Calculated properties

HfZrS4 (#115) by WC => unit-cell volume (6 atoms) 119.9 Å³
Pb4Te3Se (#221) by GGA-PBE => unit-cell volume 272.7 Å³, number of atoms in the cell 8
In4AlGa5As8Bi2 (#5) by PET-OMat-S (machine-learned potential) => unit-cell volume 1118 Å³, number of formula units Z 2
Be2GeO4 (#122) by r²SCAN => unit-cell volume 242.5 Å³, number of atoms in the cell 28, volume per atom 8.660 Å³
TaNbV2O10 (Pm) by PET-OMat-S (machine-learned potential) => unit-cell volume (14 atoms) 232.2 Å³, volume per atom 16.58 Å³
Mn2PtGa2 (R-3m) by r2SCAN+rVV10 => unit-cell volume (hexagonal axes) 216.8 Å³, number of atoms in the cell 15, volume per atom 14.45 Å³
MoCrSi2 (P21) by MACE-MPA-0 (machine-learned potential) => unit-cell volume 110.7 Å³, number of atoms in the cell 8
ZrMnAuIn (P4mm) by GGA-PBE => unit-cell volume (Z = 1) 76.81 Å³
LiBiSe2 (#99) by PET-OMAD-S+D3(BJ) (machine-learned potential) => unit-cell volume (Z = 1) 92.41 Å³
Ge3MoN4 (#187) by r²SCAN => unit-cell volume 114.6 Å³, number of atoms in the cell 8
Ni4GeSi3 (#146) by MACE-MPA-0 (machine-learned potential) => unit-cell volume (hexagonal axes) 279.7 Å³, number of atoms in the cell 24, volume per atom 11.65 Å³
Mg2InN (#166) by PET-OMat-S (machine-learned potential) => unit-cell volume (hexagonal axes) 207.6 Å³, number of formula units Z 3, volume per atom 17.30 Å³
SrMo2O4 (P42/mmc) by r²SCAN => unit-cell volume (14 atoms) 228.5 Å³
AgHg2InSe4 (I-42m) by GGA-PBEsol => unit-cell volume 448.9 Å³, number of formula units Z 2
SnSi3 (#115) by MACE-MPA-0 (machine-learned potential) => unit-cell volume 95.91 Å³, number of atoms in the cell 4
InGaS2 (R3m) by PBE+D3(BJ) => unit-cell volume (hexagonal axes) 283.6 Å³, number of atoms in the cell 12
YbGeTeO6 (#149) by r²SCAN => unit-cell volume 112.5 Å³, number of formula units Z 1
Cs4CuSb2Br12 (#12) by r2SCAN+U+rVV10 => unit-cell volume (Z = 2) 1283 Å³, volume per atom 33.76 Å³
NiRhZnSn (#216) by r²SCAN => unit-cell volume (Z = 4) 229.3 Å³
Ti4SiC2Sb (#187) by r²SCAN => unit-cell volume (Z = 1) 111.1 Å³
LaCrO4 (#88) by HSE06 => unit-cell volume (24 atoms) 319.2 Å³, volume per atom 13.30 Å³
TaNbBi2 (Imm2) by PET-MAD-S 1.6 (machine-learned potential) => unit-cell volume 183.5 Å³, number of formula units Z 2, volume per atom 22.93 Å³
Ti2Pt2NiCuAl2 (P-4m2) by SG4 => unit-cell volume 111.5 Å³, number of atoms in the cell 8
Ag4Si2Te5Se (Cm) by r2SCAN+D3(BJ) => unit-cell volume 692.1 Å³, number of formula units Z 2, volume per atom 28.84 Å³